Computed values

formula  space group  theory  result
ScMnPt2  I4/mmm  r2SCAN  energy above the convex hull 35 meV per atom; E<sub>coh</sub> 5.67 eV atom⁻¹; N(E<sub>F</sub>) 0.32 per eV per atom; Sommerfeld constant without mass enhancement 3.00 mJ/(mol K²); volumetric mass density 12.62 g/cm^3; spin-orbit-corrected formation energy per atom -0.989 eV atom⁻¹
La<sub>3</sub>GaBr<sub>3</sub>  Pm-3m  r²SCAN+rVV10  energy above the convex hull 0.0 meV per atom; E<sub>coh</sub> 4.49 eV atom⁻¹; N(E<sub>F</sub>) 0.23 per eV per atom; Sommerfeld constant without mass enhancement 3.85 mJ/(mol K²); volumetric mass density 5.29 g/cm^3